DFT results

At the HSE06 hybrid DFT level, TlAg3S2 (P-3m1) shows a net moment m per formula unit of 0.00 μB. According to r2SCAN meta-GGA, triclinic PbCu(OH)4·H2O (P1) has a net moment m per formula unit of 0.00 μB. According to r2SCAN meta-GGA, cubic FeRh2Zn (Fm-3m) has a net moment m per formula unit of 4.41 μB. According to HISS, Ni8Cd (I4/mmm) (remark: doubtful: the cell isn't fully relaxed; another spin order may be lower) has a net moment m per formula unit of 7.87 μB.